crystal	space group	functional	remark	result	measured
Rh₅Ir₄Pt	P4/mmm	r²SCAN	-	energy above hull 9 meV/atom; cohesive energy 6.16 eV/atom; states at Fermi level 1.09 per eV per atom; unenhanced Sommerfeld coefficient 25.7 mJ/(mol K²); density 17.46 g/cm³; formation energy with spin-orbit coupling -0.038 eV/atom	-
Ag₆MoBr₁₂	R3̄	r2SCAN+rVV10	-	energy above hull 28 meV/atom; cohesive energy 2.70 eV/atom; states at Fermi level 0.25 per eV per atom; unenhanced Sommerfeld coefficient 11.0 mJ/(mol K²); density 5.58 g/cm³	-
Y2BiTeO8	Cmmm	r²SCAN	-	energy above hull 114 meV/atom; cohesive energy 5.21 eV/atom; states at Fermi level 0.14 per eV per atom; unenhanced Sommerfeld coefficient 4.0 mJ/(mol K²); density 6.30 g/cm³; formation energy with spin-orbit coupling -2.205 eV/atom	-
CaCuGe	Pnma	r²SCAN	-	energy above hull 0.0 meV/atom; cohesive energy 3.80 eV/atom; states at Fermi level 0.28 per eV per atom; unenhanced Sommerfeld coefficient 2.01 mJ/(mol K²); density 5.13 g/cm³	-
MgHg2S3	Imm2	r2SCAN+rVV10	-	isochoric heat capacity (50 K) 52.8 J/(mol K); isochoric heat capacity (100 K) 87.6 J/(mol K); isochoric heat capacity (200 K) 124.8 J/(mol K); isochoric heat capacity (298 K) 137.4 J/(mol K); isochoric heat capacity (600 K) 146.4 J/(mol K); isochoric heat capacity (1000 K) 148.2 J/(mol K)	-
HfTaNbC3	I4mm	PBEsol+DMFT	-	electronic heat capacity coefficient γ 4.470 mJ/(mol K²)	-
La2Rh2O7	Fd-3m	r²SCAN	-	energy above hull 25 meV/atom; cohesive energy 5.73 eV/atom; states at Fermi level 0.25 per eV per atom; unenhanced Sommerfeld coefficient 6.6 mJ/(mol K²); density 6.91 g/cm³	-
WPt	Pmma	PET-OMAD-S (machine-learned potential)	-	lowest optical phonon at the zone centre (negative if imaginary) 79.02 cm⁻¹; mean linear thermal expansion coefficient at 300 K 6.251 10⁻⁶/K; mean Grüneisen parameter at 300 K 2.170; heat capacity at constant pressure at 300 K 48.54 J/(mol K); entropy at 298.15 K 72.20 J/(mol K)	-
amorphous tantalum-niobium-palladium-boron alloy (62 at.% Ta, 23 at.% Nb, 7 at.% Pd and 8 at.% B)	-	r²SCAN	a learned potential made the glass	states at Fermi level 0.78 per eV per atom; bare Sommerfeld coefficient 2.2 ×10⁻⁴ k_B/K per atom	-
VMnFeGa	F4̄3m	PBEsol+DMFT	-	electronic heat capacity coefficient γ 17.540 mJ/(mol K²)	-
Al₅O₃N₃	Pmm2	r²SCAN	-	vibrational entropy (50 K) 2 J/(mol K); vibrational entropy (100 K) 16 J/(mol K); vibrational entropy (200 K) 67 J/(mol K); vibrational entropy (298 K) 124 J/(mol K); vibrational entropy (600 K) 268 J/(mol K); vibrational entropy (1000 K) 397 J/(mol K)	-
TiO	P-62m	r2SCAN+U	-	heat capacity at constant pressure at 300 K 38.4 J/(mol K); specific heat at 300 K 0.600 J/(g K); electrons part of heat capacity 0.2 J/(mol K)	TiO (α): heat capacity 9.55 cal/(mol K) (298 K)
C36 Laves phase TiCo₂	-	r2SCAN+DMFT at 600 K with a fixed double counting	-	magnetic ions' share of the states at the poorer edge of the gap by DMFT, taken as 0 if there is no gap or a wide band sets it 0.00 %; electronic heat capacity coefficient by DMFT 14.4 mJ/(mol K²)	-
Ba₈IrPt₂Au	Cmmm	r²SCAN	-	energy above hull 3 meV/atom; cohesive energy 3.75 eV/atom; states at Fermi level 0.34 per eV per atom; unenhanced Sommerfeld coefficient 9.7 mJ/(mol K²); density 5.88 g/cm³; formation energy with spin-orbit coupling -0.530 eV/atom	-
TiNi₂Cu	Pmmn	r²SCAN	-	energy above hull 23 meV/atom; cohesive energy 4.80 eV/atom; states at Fermi level 0.51 per eV per atom; unenhanced Sommerfeld coefficient 4.84 mJ/(mol K²); density 8.05 g/cm³	-
Pt₅Cu₆Ag	Cmmm	r²SCAN	-	energy above hull 39 meV/atom; cohesive energy 4.68 eV/atom; states at Fermi level 0.49 per eV per atom; unenhanced Sommerfeld coefficient 13.9 mJ/(mol K²); density 14.92 g/cm³; formation energy with spin-orbit coupling -0.112 eV/atom	-